Calculated properties

[PET-OMAD-S+D3(BJ) (machine-learned potential)] orthorhombic Sb2Se3, ultrathin sheet, layer number N = 1: cleavage energy = 0.9 J/m²
[r2SCAN+D3(BJ)-ATM] InGaSeTe (P3m1), ultrathin sheet, 3 monolayers: cleavage energy = 0.2 J/m²
[r2SCAN+D3(BJ)] Pt2S3Se (Cm), ultrathin sheet, 2 monolayers: cleavage energy = 0.5 J/m²
[rVV10] W2SeTe3 (P2/m), ultrathin sheet, 2 monolayers: cleavage energy = 0.5 J/m²
[rVV10] Al2S2Se (C2/m), sheet, 2 layers: cleavage energy = 0.3 J/m²
[r2SCAN+D3(BJ)] TaSn4S5Se5 (Cm), ultrathin sheet, layer number N = 1: cleavage energy = 0.3 J/m²
[r2SCAN+D3(BJ)] TaVMo2O11 (R3m), ultrathin sheet, 2 monolayers: cleavage energy = 0.6 J/m²
[HSE06+D3] PdSe6I2 (P-1), ultrathin sheet, 2 monolayers: cleavage energy = 0.2 J/m²
[r2SCAN+rVV10] AuTlBr4 (C2/m), ultrathin sheet, 3 monolayers: cleavage energy = 0.2 J/m²
[rVV10] PuI3 (Cmcm), ultrathin sheet, layer number N = 1: cleavage energy = 0.3 J/m²
[r2SCAN+rVV10] SnS (Cmc21), ultrathin sheet, 2 monolayers: cleavage energy = 0.5 J/m²
[rVV10] Mo2ReSe6 (Cm), sheet, 1 layer: cleavage energy = 0.5 J/m²
[rVV10] YHBrI (P63mc), ultrathin sheet, 2 monolayers: cleavage energy = 0.3 J/m²
[rVV10] SnO (Pca21), ultrathin sheet, layer number N = 1: cleavage energy = 0.4 J/m²
[r2SCAN+D3(BJ)-ATM] ZrS2 (R-3m), sheet, 2 layers: cleavage energy = 0.3 J/m²
[HSE06+D3] InGaS2Se (Cmc21), ultrathin sheet, 2 monolayers: cleavage energy = 0.2 J/m²